{"compound": "Rb2Hg(HF2)F4", "space_group": "C2/m", "method": "r2SCAN", "NN H–F separation [Å]": 1.15, "NN Hg–F separation [Å]": 2.05, "NN Rb–F separation [Å]": 2.86}
{"compound": "Pd4Au3Sn", "space_group": "I4/mmm", "method": "r2SCAN", "avg. Bader vol. (Pd) [Å^3]": 15.7, "avg. Bader vol. (Au) [Å^3]": 17.9, "avg. Bader vol. (Sn) [Å^3]": 15.4}
{"compound": "SrScAu2", "space_group": "P4/mmm", "method": "r2SCAN", "resistivity–mean free path product along the worst axis [×10⁻¹⁶ Ω m²]": 15.0}
{"compound": "BaLa2PtO5", "space_group": "P4/mbm", "system": "platinum monovacancy", "method": "r²SCAN with HSE06 band edges", "remark": "further charges may be stable", "zero-phonon line (ZPL) for electron capture at q = -1 [eV]": 3.11, "reorganization energy for electron capture by the q = -1 defect [eV]": 0.56, "average vibrational quantum for electron capture by a centre of charge -1 [meV]": 72, "lower-bound Huang-Rhys factor for capture of an electron by the defect with charge -1": 7.8, "classical nonradiative multiphonon (NMP) barrier for electron capture in charge state -1 [eV]": 2.92, "luminescence band maximum for radiative capture of an electron by the defect with charge -1 [eV]": 2.55}
{"compound": "TaW7", "space_group": "P4/mmm", "system": "lead at the tantalum position, site fraction 1/4", "method": "r2SCAN", "near-Fermi-level density of states (DOS, window half-width ≈ 0.4 eV) [states/eV per atom]": 0.381}
{"compound": "C15H14N2O2S", "space_group": "P-1", "method": "HSE06", "calculated E_g^dir [eV]": 3.12, "calculated band-gap energy (incl. SOC) [eV]": 3.10}
{"compound": "Sr4RhAg2", "space_group": "C2/m", "method": "r2SCAN", "remark": "metallic, and in good metals electrons carry most of the heat", "Pugh's ratio B/G": 2.24, "v_l [km/s]": 3.00, "S-wave velocity V_S [km/s]": 1.59, "average sound velocity [km/s]": 1.78, "Debye temperature [K]": 164, "minimum phonon thermal conductivity [W/(m K)]": 0.33}
{"compound": "Co2CuGa3", "space_group": "P4/mmm", "method": "r2SCAN", "elastic constant C11 [GPa]": 219, "elastic constant C12 [GPa]": 133, "elastic constant C13 [GPa]": 136, "elastic constant C33 [GPa]": 201, "elastic constant C44 [GPa]": 95.5, "elastic constant C66 [GPa]": 95.4}
{"compound": "Ba2CaScSb2", "space_group": "P-4m2", "method": "r2SCAN", "formation energy per atom [eV/atom]": -0.92}
{"compound": "(100)-oriented LaNi2SnP surface", "space_group": "P4/nmm", "system": "10.6 Å slab", "method": "r2SCAN", "near-Fermi-level density of states (DOS, window half-width ≈ 0.2 eV) [states/eV per atom]": 0.621}
{"compound": "CaCu8As4", "space_group": "I4/m", "method": "r²SCAN+rVV10", "remark": "doubtful: it includes the strain energy of another functional's geometry", "formation energy per atom [eV/atom]": -0.21}
{"compound": "V2MoAl", "space_group": "P4/mmm", "method": "r2SCAN", "interband contribution to ε_2 at 0.5 eV": 14, "interband contribution to ε_2 at 0.75 eV": 46, "interband contribution to ε_2 at 1 eV": 51, "interband contribution to ε_2 at 1.25 eV": 47, "interband contribution to ε_2 at 1.5 eV": 40, "interband contribution to ε_2 at 2 eV": 35}
{"compound": "NbNi3Pd2", "space_group": "Cmmm", "method": "r2SCAN", "L*": 84, "CIELAB red-green coordinate a*": -2, "b* (CIELAB color)": 0.00, "CIELAB chroma C*": 2}
{"compound": "wolframite InTaO4", "space_group": "P2/c", "method": "r2SCAN", "⟨d_NN⟩ (In site, 8-fold coordination) [Å]": 2.439}
{"compound": "LaAs2P3", "space_group": "P2_1/m", "method": "HSE06 + SOC", "intrinsic Seebeck coefficient along the least conductive principal axis at 300 K [μV K⁻¹]": -84, "intrinsic Seebeck coefficient along the least conductive principal axis at 600 K [μV K⁻¹]": -104, "intrinsic Seebeck coefficient along the least conductive principal axis at 900 K [μV K⁻¹]": -115}
{"compound": "ZnFeP2O7", "space_group": "P-1", "system": "temperature: 300 K", "method": "r²SCAN+U", "50% thermal conductivity accumulation frequency at 100 nm grain size [cm⁻¹]": 84, "90% thermal conductivity accumulation frequency at 100 nm grain size [cm⁻¹]": 284}